Simulation summary

HfPt2SSe5 (space group P3m1, trigonal) / rVV10 / cell volume (Z = 1) 205.6 Å³ / volume per atom 22.85 Å³
Th2B2C3 (space group Pnnm) / DFT (r2SCAN) / cell volume V (14 atoms) 192.1 Å³ / volume per atom 13.72 Å³
TaNbIr2 (space group P4/mmm) / DFT (r2SCAN) / unit cell volume (4 atoms) 63.36 Å³
K2InBrCl2 (space group Immm) / optB86b-vdW / unit cell volume (Z = 2) 390.5 Å³ / volume per atom 32.54 Å³
Ti7VC4 (space group R3m) / MACE-MPA-0 (machine-learned potential) / volume of the unit cell (hexagonal axes) 469.7 Å³ / number of formula units Z 3 / volume per atom 13.05 Å³
AlRu3Ta2 (space group Cmmm, orthorhombic) / hybrid DFT (HSE06) / unit cell volume 177.2 Å³ / number of formula units Z 2 / volume per atom 14.77 Å³
ringwoodite (magnesium orthosilicate) / DFT (r2SCAN) / cell volume V (56 atoms) 523.6 Å³
LiCo2O4 (space group P2/m) / DFT (r2SCAN) / conventional cell volume 64.05 Å³ / number of atoms in the cell 7
15R-SiC (space group R3m) / revTPSS / unit-cell volume (hexagonal axes, 30 atoms) 309.9 Å³
Fe2Ga3N5 (space group I-4m2, tetragonal) / DFT-PBEsol / volume of the unit cell 209.2 Å³ / number of formula units Z 2
L12 Ir3Zr / PET-MAD-S 1.6 (machine-learned potential) / conventional cell volume (Z = 1) 62.00 Å³
KBe2BO3F2 (space group R32) / DFT-PBEsol / volume of the unit cell (hexagonal axes) 319.9 Å³ / number of atoms in the cell 27 / volume per atom 11.85 Å³